DFT results

Crystal  Space group  Theory  Minimum directional plasma frequency [eV]  Largest principal plasma frequency [eV]  Plasma energy along the a direction [eV]  Plasma frequency along the b axis [eV]  ħω_p,c [eV]  rms electron velocity at the Fermi level [10⁵ m/s]
Y4AsTe3  Cmmm  r2SCAN  2.81  3.29  2.81  3.28  3.29  5.13